Calculated properties

r2SCAN+SOC gives BaZnF₄ (space group I4₁/a) a valence spin splitting of 0.00 meV, a valence spin splitting coefficient α of 0.00 eV Å, a conduction spin splitting of 0.00 meV and a conduction spin splitting coefficient α of 0.00 eV Å.

r2SCAN+SOC gives ZrN2I4 (space group P-1) a valence spin splitting of 0.00 meV, a valence spin splitting coefficient α of 0.00 eV Å, a conduction spin splitting of 0.00 meV and a conduction spin splitting coefficient α of 0.00 eV Å.

r2SCAN+SOC gives Mg₄CdS₅ (space group I4̄m2) a valence spin splitting of 0.00 meV and a conduction spin splitting of 0.00 meV.

r2SCAN+SOC gives Ba₃Ge₂P₄ (space group C2/c) a valence spin splitting of 0.00 meV, a valence spin splitting coefficient α of 0.00 eV Å, a conduction spin splitting of 0.00 meV and a conduction spin splitting coefficient α of 0.00 eV Å.

r2SCAN+SOC predicts that LiBaAuS2 (space group P2/c) has a valence spin splitting of 0.00 meV, a valence spin splitting coefficient α of 0.00 eV Å, a conduction spin splitting of 0.00 meV and a conduction spin splitting coefficient α of 0.00 eV Å.

r2SCAN+SOC predicts that C₈H₁₅N₃S (space group P1̄) has a valence spin splitting of 0.00 meV, a valence spin splitting coefficient α of 0.00 eV Å, a conduction spin splitting of 0.00 meV and a conduction spin splitting coefficient α of 0.00 eV Å.

r2SCAN+SOC predicts that CuRhSiS₄ (space group Imma) has a valence spin splitting of 0.00 meV, a valence spin splitting coefficient α of 0.00 eV Å, a conduction spin splitting of 0.00 meV and a conduction spin splitting coefficient α of 0.00 eV Å.

r2SCAN+SOC gives C8H12N2O4S2Zn (space group P21) a valence spin splitting of 1 meV and a conduction spin splitting of 0.00 meV.

r2SCAN+SOC predicts that NaLaCr₂O₈ (space group I4̄m2) has a valence spin splitting of 0.00 meV and a conduction spin splitting of 0.00 meV.

r2SCAN+SOC predicts that Ba₂Sr₂CaTi₅O₁₅ (space group Pm) has a valence spin splitting of 0.00 meV and a conduction spin splitting of 0.00 meV.

r2SCAN+SOC gives Ca₅GeSe₆ (space group C2/m) a valence spin splitting of 0.00 meV, a valence spin splitting coefficient α of 0.00 eV Å, a conduction spin splitting of 0.00 meV and a conduction spin splitting coefficient α of 0.00 eV Å.

r2SCAN+SOC gives LiBeAsO₄ (space group I4̄) a valence spin splitting of 0.00 meV and a conduction spin splitting of 0.00 meV.

r2SCAN+SOC gives Ba2MgBi2 (space group Cmc21) a valence spin splitting of 21 meV, a valence spin splitting coefficient α of 0.74 eV Å, a conduction spin splitting of 18 meV and a conduction spin splitting coefficient α of 0.69 eV Å.

r2SCAN+SOC gives C₈H₈ClNO (space group Cc) a valence spin splitting of 0.00 meV and a conduction spin splitting of 0.00 meV.

r2SCAN+SOC predicts that Cs3AlSb2 (space group Ibam) has a valence spin splitting of 0.00 meV, a valence spin splitting coefficient α of 0.00 eV Å, a conduction spin splitting of 0.00 meV and a conduction spin splitting coefficient α of 0.00 eV Å.

r2SCAN+SOC gives TlAgBaF₆ (space group P312) a valence spin splitting of 52 meV and a conduction spin splitting of 0.00 meV.

r2SCAN+SOC gives Ba₄Bi₃SbO₁₂ (space group C2/m) a valence spin splitting of 0.00 meV, a valence spin splitting coefficient α of 0.00 eV Å, a conduction spin splitting of 0.00 meV and a conduction spin splitting coefficient α of 0.00 eV Å.

r2SCAN+SOC predicts that Fr₂KScCl₆ (space group Fm3̄m) has a valence spin splitting of 0.00 meV, a valence spin splitting coefficient α of 0.00 eV Å, a conduction spin splitting of 0.00 meV and a conduction spin splitting coefficient α of 0.00 eV Å.

r2SCAN+SOC gives Rb₂KTl₃Cl₆ (space group C2/m) a valence spin splitting of 0.00 meV, a valence spin splitting coefficient α of 0.00 eV Å, a conduction spin splitting of 0.00 meV and a conduction spin splitting coefficient α of 0.00 eV Å.

r2SCAN+SOC predicts that CdIn₂GeN₄ (space group I4̄2m) has a valence spin splitting of 0.00 meV, a valence spin splitting coefficient α of 0.07 eV Å and a conduction spin splitting of 0.00 meV.

r2SCAN+SOC gives Sr₂LaPaS₆ (space group R3) a valence spin splitting of 24 meV, a conduction spin splitting of 30 meV and a conduction spin splitting coefficient α of 0.14 eV Å.

r2SCAN+SOC predicts that PbZn₄SiTeO₁₀ (space group Pnma) has a valence spin splitting of 0.00 meV, a valence spin splitting coefficient α of 0.00 eV Å, a conduction spin splitting of 0.00 meV and a conduction spin splitting coefficient α of 0.00 eV Å.

r2SCAN+SOC gives Na3GaAs2 (space group Ibam) a valence spin splitting of 0.00 meV, a valence spin splitting coefficient α of 0.00 eV Å, a conduction spin splitting of 0.00 meV and a conduction spin splitting coefficient α of 0.00 eV Å.

r2SCAN+SOC predicts that K₅CuAs₂ (space group P6₃/mmc) has a valence spin splitting of 0.00 meV, a valence spin splitting coefficient α of 0.00 eV Å, a conduction spin splitting of 0.00 meV and a conduction spin splitting coefficient α of 0.00 eV Å.

r2SCAN+SOC gives Ba₆N₃Br₂Cl (space group P3̄m1) a valence spin splitting of 0.00 meV, a valence spin splitting coefficient α of 0.00 eV Å, a conduction spin splitting of 0.00 meV and a conduction spin splitting coefficient α of 0.00 eV Å.

r2SCAN+SOC predicts that RbLi₂IBr₂ (space group P2₁/m) has a valence spin splitting of 0.00 meV, a valence spin splitting coefficient α of 0.00 eV Å, a conduction spin splitting of 0.00 meV and a conduction spin splitting coefficient α of 0.00 eV Å.

r2SCAN+SOC predicts that Cs₂Rb₃Br₃F₂ (space group I4/mmm) has a valence spin splitting of 0.00 meV, a valence spin splitting coefficient α of 0.00 eV Å, a conduction spin splitting of 0.00 meV and a conduction spin splitting coefficient α of 0.00 eV Å.

r2SCAN+SOC gives C₁₇H₁₆ClN₂O₂P (space group P1̄) a valence spin splitting of 0.00 meV, a valence spin splitting coefficient α of 0.00 eV Å, a conduction spin splitting of 0.00 meV and a conduction spin splitting coefficient α of 0.00 eV Å.

r2SCAN+SOC predicts that CsZnBr₃ (space group C2/m) has a valence spin splitting of 0.00 meV, a valence spin splitting coefficient α of 0.00 eV Å, a conduction spin splitting of 0.00 meV and a conduction spin splitting coefficient α of 0.00 eV Å.

r2SCAN+SOC gives Ca₅Sb₂Te₂ (space group Cmce) a valence spin splitting of 0.00 meV, a valence spin splitting coefficient α of 0.00 eV Å, a conduction spin splitting of 0.00 meV and a conduction spin splitting coefficient α of 0.00 eV Å.

r2SCAN+SOC gives K2CaThO4 (space group P2/m) a valence spin splitting of 0.00 meV, a valence spin splitting coefficient α of 0.00 eV Å, a conduction spin splitting of 0.00 meV and a conduction spin splitting coefficient α of 0.00 eV Å.

r2SCAN+SOC predicts that Ba(SeH)I (space group C2/m) has a valence spin splitting of 0.00 meV, a valence spin splitting coefficient α of 0.00 eV Å, a conduction spin splitting of 0.00 meV and a conduction spin splitting coefficient α of 0.00 eV Å.